Calculated properties

| Compound | Symmetry | Functional | Magnetic moment [μB per formula unit] |
|---|---|---|---|
| Fe₂Co | P-3m1 | r²SCAN | 7.2 |
| Ti₅Al₂ | Cmmm | r²SCAN | 0.00 |